compound & symmetry & functional & remark & result \\
\hline
CaFeB4 & Cmmm & r²SCAN & - & E$_{hull}$ 51 meV/atom; cohesive energy per atom 5.60 eV per atom; electronic DOS g(E$_{F}$) 0.04 per eV per atom; bare electronic specific heat coefficient γ 0.54 mJ/(mol K²); density ρ 4.09 g/cm3 \\
Pd4Zn2GaGe & P4/mmm & r²SCAN & - & E$_{hull}$ 76 meV/atom; cohesive energy per atom 3.75 eV per atom; electronic DOS g(E$_{F}$) 0.40 per eV per atom; bare electronic specific heat coefficient γ 7.44 mJ/(mol K²); density ρ 10.12 g/cm3 \\
Pd$_{9}$Cu$_{2}$Ag & P4/mmm & r²SCAN & - & E$_{hull}$ 7 meV/atom; cohesive energy per atom 4.01 eV per atom; electronic DOS g(E$_{F}$) 1.08 per eV per atom; bare electronic specific heat coefficient γ 30.6 mJ/(mol K²); density ρ 11.33 g/cm3 \\
Sc$_{6}$SnSi$_{2}$Se$_{3}$ & C2/m & r²SCAN & - & E$_{hull}$ 70 meV/atom; cohesive energy per atom 4.97 eV per atom; electronic DOS g(E$_{F}$) 0.23 per eV per atom; bare electronic specific heat coefficient γ 6.5 mJ/(mol K²); density ρ 4.39 g/cm3; E$_{form}$ (SOC) -1.278 eV per atom \\
YSc$_{2}$Zn$_{9}$ & R$\bar{3}$m & r²SCAN & - & E$_{hull}$ 0.0 meV/atom; cohesive energy per atom 2.50 eV per atom; electronic DOS g(E$_{F}$) 0.56 per eV per atom; bare electronic specific heat coefficient γ 15.8 mJ/(mol K²); density ρ 6.42 g/cm3 \\
BaIr$_{4}$In$_{12}$ & Im$\bar{3}$m & r²SCAN & - & E$_{hull}$ 102 meV/atom; cohesive energy per atom 3.75 eV per atom; electronic DOS g(E$_{F}$) 0.49 per eV per atom; bare electronic specific heat coefficient γ 19.7 mJ/(mol K²); density ρ 6.96 g/cm3; E$_{form}$ (SOC) -0.261 eV per atom \\
Au$_{3}$Ge$_{2}$ & P$\bar{1}$ & r²SCAN & - & E$_{hull}$ 115 meV/atom; cohesive energy per atom 3.49 eV per atom; electronic DOS g(E$_{F}$) 0.30 per eV per atom; bare electronic specific heat coefficient γ 3.55 mJ/(mol K²); density ρ 12.9 g/cm3; E$_{form}$ (SOC) 0.110 eV per atom \\
CaAg$_{3}$Zn & I4mm & r²SCAN & - & E$_{hull}$ 65 meV/atom; cohesive energy per atom 2.59 eV per atom; electronic DOS g(E$_{F}$) 0.39 per eV per atom; bare electronic specific heat coefficient γ 4.55 mJ/(mol K²); density ρ 6.85 g/cm3 \\
Ba$_{12}$RhPd$_{6}$ & R$\bar{3}$ & r²SCAN & - & E$_{hull}$ 40 meV/atom; cohesive energy per atom 3.28 eV per atom; electronic DOS g(E$_{F}$) 0.70 per eV per atom; bare electronic specific heat coefficient γ 31.3 mJ/(mol K²); density ρ 5.22 g/cm3 \\
Ca$_{5}$Pt$_{3}$ & P6$_{3}$/mcm & r²SCAN & - & E$_{hull}$ 21 meV/atom; cohesive energy per atom 4.29 eV per atom; electronic DOS g(E$_{F}$) 0.27 per eV per atom; bare electronic specific heat coefficient γ 5.20 mJ/(mol K²); density ρ 6.54 g/cm3; E$_{form}$ (SOC) -0.809 eV per atom \\
HfZr$_{2}$Ni$_{2}$Pd$_{2}$As$_{4}$ & Pm & r²SCAN & - & E$_{hull}$ 13 meV/atom; cohesive energy per atom 5.13 eV per atom; electronic DOS g(E$_{F}$) 0.13 per eV per atom; bare electronic specific heat coefficient γ 3.3 mJ/(mol K²); density ρ 8.74 g/cm3; E$_{form}$ (SOC) -0.877 eV per atom \\
V$_{4}$Cr$_{3}$Fe & P4/mmm & r²SCAN & - & E$_{hull}$ 4 meV/atom; cohesive energy per atom 4.27 eV per atom; electronic DOS g(E$_{F}$) 0.61 per eV per atom; bare electronic specific heat coefficient γ 11.44 mJ/(mol K²); density ρ 6.84 g/cm3 \\
CrRh$_{3}$ & P6$_{3}$/mmc & r²SCAN & - & E$_{hull}$ 25 meV/atom; cohesive energy per atom 5.08 eV per atom; electronic DOS g(E$_{F}$) 1.03 per eV per atom; bare electronic specific heat coefficient γ 9.68 mJ/(mol K²); density ρ 11.09 g/cm3 \\
Y$_{3}$RhAu$_{2}$Zn$_{3}$ & P$\bar{6}$2m & r²SCAN & - & E$_{hull}$ 21 meV/atom; cohesive energy per atom 3.96 eV per atom; electronic DOS g(E$_{F}$) 0.77 per eV per atom; bare electronic specific heat coefficient γ 16.38 mJ/(mol K²); density ρ 8.80 g/cm3; E$_{form}$ (SOC) -0.748 eV per atom \\
La$_{2}$YGaN & P4/mmm & r²SCAN & - & E$_{hull}$ 108 meV/atom; cohesive energy per atom 4.90 eV per atom; electronic DOS g(E$_{F}$) 0.42 per eV per atom; bare electronic specific heat coefficient γ 4.90 mJ/(mol K²); density ρ 6.09 g/cm3 \\
SrNiZnGa & R3m & r²SCAN & - & E$_{hull}$ 36 meV/atom; cohesive energy per atom 3.04 eV per atom; electronic DOS g(E$_{F}$) 0.46 per eV per atom; bare electronic specific heat coefficient γ 4.28 mJ/(mol K²); density ρ 5.57 g/cm3 \\
ZrNiIr & Imma & r²SCAN & - & E$_{hull}$ 42 meV/atom; cohesive energy per atom 6.49 eV per atom; electronic DOS g(E$_{F}$) 1.05 per eV per atom; bare electronic specific heat coefficient γ 7.41 mJ/(mol K²); density ρ 12.43 g/cm3; E$_{form}$ (SOC) -0.678 eV per atom \\
Pa3N4Se & P4/mmm & r²SCAN & - & E$_{hull}$ 0.0 meV/atom; cohesive energy per atom 7.12 eV per atom; electronic DOS g(E$_{F}$) 0.19 per eV per atom; bare electronic specific heat coefficient γ 3.60 mJ/(mol K²); density ρ 10.51 g/cm3; E$_{form}$ (SOC) -2.038 eV per atom \\
Mg$_{5}$Pt$_{4}$Sn & P4/mmm & r²SCAN & - & E$_{hull}$ 58 meV/atom; cohesive energy per atom 4.21 eV per atom; electronic DOS g(E$_{F}$) 0.22 per eV per atom; bare electronic specific heat coefficient γ 5.1 mJ/(mol K²); density ρ 9.99 g/cm3; E$_{form}$ (SOC) -0.721 eV per atom \\
La$_{3}$FeO$_{7}$ & Cmcm & r2SCAN+U & - & E$_{hull}$ 99 meV/atom; electronic DOS g(E$_{F}$) 0.21 per eV per atom; bare electronic specific heat coefficient γ 5.5 mJ/(mol K²); density ρ 6.28 g/cm3 \\
Ni3Cu2Al2 & C2/m & r²SCAN & - & E$_{hull}$ 94 meV/atom; cohesive energy per atom 4.46 eV per atom; electronic DOS g(E$_{F}$) 0.49 per eV per atom; bare electronic specific heat coefficient γ 8.05 mJ/(mol K²); density ρ 7.32 g/cm3 \\
Ni$_{3}$Pd$_{2}$Se$_{8}$ & C2/m & r²SCAN & - & E$_{hull}$ 68 meV/atom; cohesive energy per atom 3.54 eV per atom; electronic DOS g(E$_{F}$) 0.48 per eV per atom; bare electronic specific heat coefficient γ 14.8 mJ/(mol K²); density ρ 6.85 g/cm3 \\
LiTl$_{2}$MnI$_{6}$ & P$\bar{1}$ & r2SCAN+U+rVV10 & - & E$_{hull}$ 92 meV/atom; electronic DOS g(E$_{F}$) 0.30 per eV per atom; bare electronic specific heat coefficient γ 7.1 mJ/(mol K²); density ρ 5.78 g/cm3; E$_{form}$ (SOC) -0.700 eV per atom \\
Sr2MgAu3Ge4 & P-4m2 & r²SCAN & - & E$_{hull}$ 40 meV/atom; cohesive energy per atom 3.65 eV per atom; electronic DOS g(E$_{F}$) 0.33 per eV per atom; bare electronic specific heat coefficient γ 7.8 mJ/(mol K²); density ρ 8.26 g/cm3; E$_{form}$ (SOC) -0.559 eV per atom \\
Ba$_{2}$YCu$_{2}$CoO$_{7}$ & Pmmm & r²SCAN & - & E$_{hull}$ 32 meV/atom; cohesive energy per atom 5.27 eV per atom; electronic DOS g(E$_{F}$) 0.17 per eV per atom; bare electronic specific heat coefficient γ 5.3 mJ/(mol K²); density ρ 6.33 g/cm3 \\
Hf$_{2}$P & Pnnm & r²SCAN & - & E$_{hull}$ 0.0 meV/atom; cohesive energy per atom 6.47 eV per atom; electronic DOS g(E$_{F}$) 0.51 per eV per atom; bare electronic specific heat coefficient γ 3.60 mJ/(mol K²); density ρ 11.71 g/cm3; E$_{form}$ (SOC) -1.098 eV per atom \\
Ge$_{2}$Ir$_{2}$Pr & P4/nmm, #129 & r²SCAN & 4f levels left out & E$_{hull}$ 0.0 meV/atom; electronic DOS g(E$_{F}$) 0.51 per eV per atom; bare electronic specific heat coefficient γ 5.95 mJ/(mol K²); density ρ 12.08 g/cm3; E$_{form}$ (SOC) -0.842 eV per atom \\
Rh$_{4}$IrPt$_{4}$ & I4/mmm & r²SCAN & - & E$_{hull}$ 42 meV/atom; cohesive energy per atom 5.73 eV per atom; electronic DOS g(E$_{F}$) 1.58 per eV per atom; bare electronic specific heat coefficient γ 33.48 mJ/(mol K²); density ρ 17.67 g/cm3; E$_{form}$ (SOC) 0.002 eV per atom \\
Y$_{4}$Rh$_{9}$Si$_{5}$ & R$\bar{3}$m & r²SCAN & - & E$_{hull}$ 27 meV/atom; cohesive energy per atom 6.01 eV per atom; electronic DOS g(E$_{F}$) 0.43 per eV per atom; bare electronic specific heat coefficient γ 18.4 mJ/(mol K²); density ρ 8.06 g/cm3 \\
CrMn$_{5}$Co$_{2}$ & I4/mmm & r²SCAN & - & E$_{hull}$ 39 meV/atom; cohesive energy per atom 3.77 eV per atom; electronic DOS g(E$_{F}$) 0.38 per eV per atom; bare electronic specific heat coefficient γ 7.12 mJ/(mol K²); density ρ 7.21 g/cm3 \\
YIr5Si2 & Immm & r²SCAN & - & E$_{hull}$ 89 meV/atom; cohesive energy per atom 6.88 eV per atom; electronic DOS g(E$_{F}$) 0.70 per eV per atom; bare electronic specific heat coefficient γ 13.20 mJ/(mol K²); density ρ 14.59 g/cm3; E$_{form}$ (SOC) -0.732 eV per atom \\
ordered Mg$_{7}$In$_{0.5}$Ga$_{0.5}$ & P4/mmm & r²SCAN & - & E$_{hull}$ 26 meV/atom; cohesive energy per atom 1.86 eV per atom; electronic DOS g(E$_{F}$) 0.40 per eV per atom; bare electronic specific heat coefficient γ 7.60 mJ/(mol K²); density ρ 2.48 g/cm3 \\